{"formula": "SiP2N4S", "sg": "P-3, #147", "xc": "r2SCAN+rVV10", "conventional cell volume (48 atoms) [Å³]": 639.4}
{"formula": "Sr2OsVO6", "sg": "C2/m, #12", "xc": "r2SCAN+U", "unit-cell volume (20 atoms) [Å³]": 240.0}
{"formula": "RbAgGeF6", "sg": "P3m1, #156", "xc": "LDA", "remark": "doubtful: it relaxed to a cell whose proportions differ from the given one's by over 8%", "unit cell volume [Å³]": 117.2, "number of atoms in the cell": 9}
{"formula": "CuCdI3", "sg": "R-3m, #166", "xc": "optB86b-vdW", "volume of the unit cell (hexagonal axes) [Å³]": 957.9, "number of atoms in the cell": 30}
{"formula": "In8P3As5", "sg": "Amm2, #38", "xc": "r2SCAN", "conventional cell volume [Å³]": 877.5, "number of formula units Z": 2}
{"formula": "Hf2ThO3I6", "sg": "Cm, #8", "xc": "LDA", "cell volume (24 atoms) [Å³]": 578.5}
{"formula": "wurtzite magnesium telluride", "xc": "r2SCAN", "cell volume V [Å³]": 135.3, "number of formula units Z": 2}
{"formula": "Sc2CrMoN5", "sg": "P63/mmc, #194", "xc": "r2SCAN", "cell volume V [Å³]": 193.7, "number of atoms in the cell": 18}
{"formula": "NaSnC3", "sg": "P-3m1, #164", "xc": "r2SCAN+rVV10", "conventional cell volume [Å³]": 168.8, "number of formula units Z": 2}
{"formula": "BaPb2P2", "sg": "P-3m1", "xc": "r2SCAN+rVV10", "volume of the conventional unit cell [Å³]": 153.6, "number of atoms in the cell": 5}
{"formula": "Ce2Cu2In", "sg": "P4/mbm, #127", "xc": "PBEsol", "unit cell volume (10 atoms) [Å³]": 212.4}
{"formula": "ordered Sn0.5Ge0.5S", "sg": "R3m, #160", "xc": "PBE", "unit cell volume (hexagonal axes, 12 atoms) [Å³]": 276.9, "volume per atom [Å³]": 23.07}